DFT results

Compound & Space group & Case & Theory & Remark & Result \\
\hline
Ca3USc2P6 & C2/m & - & r²SCAN shifted to the HSE06 gap + SOC & - & principal refractive index at 589 nm (axis inclined 30° to c) 3.89; index of refraction along b at a wavelength of 589 nm 4.14; index of refraction at 589 nm along a principal axis tilted 11° from a 4.33 \\
Cd$_4$Sr$_2$Ba & #71 & - & DFT-r2SCAN & - & hyperbolic spectral bandwidth Δ(ħω) 0.00 eV; average interband contribution to Im(ε) in the 800–2500 nm range 35 \\
C15H9N & Fdd2 & - & r²SCAN+rVV10 & - & electron DOS mass m$_{de}$ 3.6 m₀; electron effective density of states (Nc) at 300 K 1.7e+20 per cm³; energy separation to the next conduction band 0.00 eV; effective mass (holes) 1.0 m₀; DOS effective mass m*$_{DOS}$ (holes) 3.6 m₀; valence-band effective DOS at 300 K 1.7e+20 per cm³ \\
Au$_8$AgCu$_2$ & #65 & - & DFT-r2SCAN & - & bare conduction-electron plasma energy E$_p$ 6.62 eV; smallest principal Drude plasma energy ħω_p 6.45 eV; −Re(ε)/Im(ε) at a wavelength of 633 nm 1.6; solar-weighted absorptance of an optically thick sample 24 %; visible light transmittance of a 10 nm film 43 %; hyperbolic spectral bandwidth Δ(ħω) 0.00 eV \\
barium orthogermanate & #14 & point defect $\mathrm{N_{O}}$, at (0.23, 0.18, 0.93) on a 4e lattice site & r²SCAN with HSE06 band edges & - & E$_{ZPL}$ (electron capture, initial charge 0) 3.28 eV; lattice relaxation energy for electron capture by the 0 charge state 1.12 eV; mean energy of the phonons coupled to electron capture by a center of charge 0 48 meV; lower bound on the HR factor for electron capture at charge 0 23.6; emission peak energy for radiative electron capture in charge state 0 2.15 eV \\
Fe$_2$CoSi & #225 & - & BEEF-vdW & - & E$_f$ -0.21 eV atom⁻¹ \\
PtNi2CuRu4 & P4mm & - & DFT-r2SCAN & - & V/N 12.8 Å³ per atom \\
PuMgCaN$_3$ & #11 & - & DFT-r2SCAN & - & net magnetization 0.50 μ_B/atom \\
Ni$_2$ZrAs$_2$ & #139 & - & DFT-r2SCAN & - & lowest zone-center optical phonon frequency (negative if imaginary) 106.4 1/cm \\
Mn$_5$Sc$_2$B$_4$ & #69 & - & DFT-r2SCAN & - & saturation magnetisation μ_0M_s 0.82 T; Fermi-level spin polarization -49 % \\
Zn$_2$SnO$_4$(010) [spinel (110)] deposited on LaCuOSe(100) & - & - & r²SCAN+rVV10 with HSE06 band edges & - & ΔE$_v$ (Zn$_2$SnO$_4$ relative to LaCuOSe) -1.86 eV; ΔE$_c$ (Zn$_2$SnO$_4$ relative to LaCuOSe) -1.67 eV \\
Sc$_2$TmNa$_3$Se$_6$ & #12 & - & DFT-r2SCAN & 4f levels left out & energy above the hull (EAH) 3 meV/atom; mass per unit volume 4.70 g/cc \\
ZnLa$_3$Si$_3$ & #44 & - & DFT-r2SCAN & - & N_5d(E$_F$) of La in states/(eV·La atom) 0.70; N_4f(E$_F$) of La in states/(eV·La atom) 0.059; N_3d(E$_F$) of Zn in states/(eV·Zn atom) 0.010; N_3p(E$_F$) of Si in states/(eV·Si atom) 0.099 \\
PuLi$_2$NaBr$_8$ & #2 & - & r²SCAN+rVV10 & - & net magnetization 0.00 μ_B/atom \\
ZnRu$_4$Hf$_3$ & #166 & - & optB88-vdW & - & electronic DOS in a window of about ±0.2 eV centered on the Fermi energy 0.472 states/eV per atom \\
Al$_2$MgSe$_2$S$_2$ & #81 & - & PET-OMat-S (machine-learned potential) & - & V/N 24.3 Å³ per atom \\
Sc2Te & - & (100) film, about 8 Å thick, with Hf for the outermost Sc & DFT-PBEsol & - & work function 3.81 eV \\
lead dioxide & #12 & external pressure of 3 GPa & DFT-HSE06 & - & calculated E$_g$^dir 1.025 eV \\
In2Se2S & C2/m & - & r²SCAN+rVV10 & - & root mean square displacement (RMSD) of S along the crystallographic a axis at 298 K 0.123 Å; rms displacement u$_{rms}$ of S along [010] at T = 298 K 0.130 Å; √⟨u_c²⟩ of S at 298 K 0.119 Å \\
CoVGe & #62 & - & DFT-r2SCAN & - & bulk modulus 163 GPa \\
La$_2$SbO$_2$ & #139 & - & DFT-r2SCAN & - & modulus of elasticity in shear 32.3 GPa; modulus of elasticity 83.5 GPa; Poisson's ratio 0.29; mass per unit volume 6.21 g/cc; bulk modulus 66.5 GPa; Ranganathan–Ostoja-Starzewski anisotropy index 0.39 \\
hexagonal Er$_2$CoAl$_3$ & P6$_3$/mmc & - & DFT-r2SCAN & 4f levels left out & calculated energy gap 0.00 eV \\
barium zinc fluoride & #36 & - & DFT-r2SCAN & - & electron Fröhlich parameter α$_e$ 4.76; binding energy of the electron polaron 192 meV; polaron mass for electrons 1.8 m₀; effective longitudinal optical phonon frequency 38 meV \\
MgCl$_2$(0001) on a ZnCl$_2$(010) substrate & - & - & r²SCAN+rVV10 & - & work per unit area to separate the interface into two free surfaces 0.135 J/m2; shortest nearest-neighbor distance across the interface 3.39 Å; interface dipole Δ -0.122 eV \\
Hg$_2$Pt$_2$Rh$_2$Mg$_3$H & #139 & - & DFT-PBEsol & - & calculated energy gap 0.00 eV \\
YCsS$_2$ & #166 & - & DFT-HSE06 & - & calculated energy gap 3.11 eV \\
Ba5PuN4H2 & Amm2 & - & DFT-r2SCAN & - & absolute value of the spin moment μ$_S$ at the Pu site (SOC included) 3.26 μ_B; total m$_s$ (with SOC) 3.86 μB per formula unit \\
Ir$_2$Sc$_7$S$_2$ & #44 & - & r²SCAN+rVV10 & - & modulus of elasticity in shear 46 GPa; modulus of elasticity 120 GPa \\
C$_2$HgN$_2$Se$_2$ & #12 & external pressure of 1 GPa & rev-vdW-DF2 & - & calculated E$_g$^dir 1.794 eV \\
Ga$_3$NbTi$_4$ & #140 & (101) surface, 11.2 Å thick layer & DFT-r2SCAN & - & net magnetization 0.43 μ_B/atom \\
cesium tribromide & #62 & - & r²SCAN+rVV10 & - & largest phonon frequency in the Brillouin zone 230 1/cm; highest long-wavelength LO phonon frequency ω$_{LO}$ 230 1/cm; arithmetic mean of the phonon frequencies 83 1/cm; Debye temperature Θ$_D$ based on the mean phonon frequency ⟨ω⟩ 159 K; max. phononic bandgap width 36 1/cm; zero-point energy 15.4 meV/atom \\
Hg$_2$AgBS$_4$ & #31 & point defect $\mathrm{Vac_{S}}$, 4b (0.21 0.68 0.58), allowed μ$_i$ giving the lowest defect E$_{form}$ & r²SCAN with HSE06 band edges & further charges may be stable & energy of formation for net charge +2 with the electron chemical potential at the VBM -1.08 eV; energy of formation for net charge 0 with the electron chemical potential at the VBM 0.34 eV; energy of formation for net charge -1 with the electron chemical potential at the VBM 2.38 eV; energy of formation for net charge -2 with the electron chemical potential at the VBM 3.95 eV \\